First-principles data

Crystal  Space group  System  Method  Remark  Result
Co4RhPt3  P4/mmm  double counting: fixed, bands: r2scan, kelvin: 600  r2SCAN+DMFT at 600 K with a fixed double counting, paramagnetic  -  DMFT bandgap Eg in the PM phase 0.0 eV
Y2PtTe  R-3m  -  r2SCAN+rVV10  -  color coordinate L* 57; CIELAB a* (+ red, − green) 13; CIELAB b* -8; CIELAB chroma C* 16
Fe4Ni15Sn  P4/mmm  -  DFT (r2SCAN)  the magnetic order is undecided  maximum local magnetic moment 3.21 Bohr magnetons; saturation magnetization 1.15 T; magnitude of the spin polarization at the Fermi level 51 %; energy advantage of parallel spin alignment over the best alternative arrangement 2 meV per magnetic atom
BaLaMnSnO6  Cm  -  r2SCAN + SOC  -  MAE/V 0.81 MJ/m³; magneto-crystalline anisotropy energy E_MCA 0.68 meV per magnetic atom; μ₀H_K 5.8 T; magnetic hardness parameter κ 2.89; theoretical limit of the magnetic energy product (BH)_max 24 kJ/m³; spin part of the magnetisation 0.35 T
V2TiS4Se2  P3m1  -  PBEsol+DMFT  -  largest paramagnetic-state d-shell local moment at long times 0.546 Bohr magnetons; max. instantaneous d moment 1.834 Bohr magnetons; QP mass enhancement 1.526
LaFeAs2  Pmma  -  DFT (r2SCAN)  -  occupation n_5d per La atom 2.1; occupation n_4f per La atom 0.2; centroid of the occupied La 4f PDOS (EF = 0) -2.08 eV; occupation n_3d per Fe atom 6.7; centroid of the occupied Fe 3d PDOS (EF = 0) -3.04 eV; occupation n_4s per As atom 1.6
W3Al  Pm-3n  (221) surface  DFT (r2SCAN)  -  work function Φ 4.28 eV
URh5Zn2  I4/mmm  -  DFT (r2SCAN)  -  absorption cross section per unit volume of a small sphere in water from 400 to 700 nm 8.3 μm²/μm³; absorption cross section per unit volume of a small sphere in water from 700 to 1350 nm 3.0 μm²/μm³
ordered Cu2Cd0.5Zn0.5SnS4  P-42m  -  DFT (r2SCAN)  -  Cu-projected mean phonon frequency 111 1/cm; Cd-projected mean phonon frequency 101 1/cm; Zn-projected mean phonon frequency 137 1/cm; Sn-projected mean phonon frequency 140 1/cm; S-projected mean phonon frequency 262 1/cm
BaPt3  R-3m  -  DFT (r2SCAN)  -  reflectivity at 450 nm 50 %; reflectivity at 550 nm 55 %; reflectivity at 633 nm 55 %; reflectivity at 650 nm 55 %
cubic Co(111) grown on trigonal CaI2(0001)  -  -  r2SCAN+rVV10  this method failed a lab check: work of separation  W_sep 0.31 J/m^2
tetragonal HfH2  -  dilute-limit Si incorporation  DFT (r2SCAN)  it replaces Hf  solution energy E_sol at solute saturation 5.72 eV; volume change ΔV 5.8 Å³ per solute atom